DFT results

SrNiSi2O6 [C2/c] by r²SCAN+U → cell volume (Z = 4) 458.8 Å³, volume per atom 11.47 Å³
Ag1 Al3 Te5 [P21] by r2SCAN → cell volume (Z = 2) 569.2 Å³
Sb2Te3 [P-3c1] by r²SCAN+D4 → cell volume (70 atoms) 2416 Å³, volume per atom 34.51 Å³
N3 Nb2 Ta1 [Immm] by PBE → cell volume 129.6 Å³, number of formula units Z 2
Al1 Ni3 Sn1 [P2/m] by r2SCAN → cell volume 1078 Å³, number of atoms in the cell 80
C5 Pb1 Si5 Sn1 [P3m1] by PET-OMat-S (machine-learned potential) → cell volume (12 atoms) 170.7 Å³
GaAsP2 [Cm] by PET-OMat-S+D3(BJ) (machine-learned potential) → cell volume (Z = 6) 455.2 Å³
Mg1 Sc1 Zr2 [P4mm] by r2SCAN → cell volume 93.36 Å³, number of atoms in the cell 4
lead tin fluoride (PbSnF4) [P2/c] by r²SCAN+rVV10 → cell volume (24 atoms) 385.4 Å³
rock-salt indium nitride by LDA → cell volume 98.13 Å³, number of formula units Z 4
ordered Rb0.5K0.5Se0.5S0.5 [P3m1] by WC → cell volume 134.7 Å³, number of atoms in the cell 4
In3 N2 Sr7 [Cmmm] by r2SCAN → cell volume (24 atoms) 719.0 Å³